r2SCAN meta-GGA predicts that Re6RuPt in P-6m2 has a heat of formation of -0.15 eV atom⁻¹. r2SCAN meta-GGA gives Ga$_5$N$_3$As$_2$ in R3m, rhombohedral an atomic volume of 15.5 A^3/atom. DFT (PBEsol) gives CaEuFe$_4$Si$_4$ in Cmmm, orthorhombic an atomic volume of 15.0 A^3/atom. HSE06 hybrid DFT predicts that YCuSe$_2$ in P3m1, trigonal has a calculated electronic band gap of 2.00 eV. r2SCAN meta-GGA predicts that Nb3Te2 in I4/mmm has an electrical resistivity at 300 K of 36.0 micro-ohm cm. r2SCAN + spin-orbit coupling gives valence-band holes in ordered Cd$_{0.2}$Zn$_{0.8}$Se in I$\bar{4}$m2, tetragonal a S at carrier concentration 1e+18 cm⁻³ and T = 600 K of 600 μV/K, a S at carrier concentration 1e+19 cm⁻³ and T = 600 K of 403 μV/K, a S at carrier concentration 1e+20 cm⁻³ and T = 600 K of 215 μV/K and a S at carrier concentration 1e+21 cm⁻³ and T = 600 K of 81 μV/K. N12 gives Sn substituting for As (site 2 of 2) in In4As3Sb in I-42m (1 in 12) a ΔE$_{sub}$ of 1.18 eV. r2SCAN+U gives K$_2$MnVF$_6$ in Fm$\bar{3}$m, cubic a saturation magnetic polarisation J$_s$ of 0.16 T. r2SCAN meta-GGA gives BaCa$_2$Ag$_9$ in R$\bar{3}$m, rhombohedral an atomic volume of 22.3 A^3/atom. r2SCAN meta-GGA predicts that Y$_4$AuSe$_2$S in P2/m, monoclinic (remark: metallic, and in good metals electrons carry most of the heat) has a K/μ of 1.98, a longitudinal sound velocity of 4.45 km/s, a shear sound velocity of 2.45 km/s, an average elastic wave velocity v$_m$ of 2.73 km/s, a θ$_{Debye}$ of 281 K and an amorphous limit of the lattice thermal conductivity of 0.63 W/m-K. r2SCAN+U predicts that Zn$_2$Ti$_2$O$_5$ in C2/m, monoclinic has an atomic volume of 12.0 A^3/atom. r2SCAN+rVV10 gives a-La$_{0.7}$Al$_{0.15}$Zr$_{0.1}$Hf$_{0.05}$O$_{1.575}$ (remark: a learned potential made the glass; this method failed its lab check; its conductivities tend to be low) an Allen-Feldman thermal conductivity at 600 K of 0.837 W/m-K.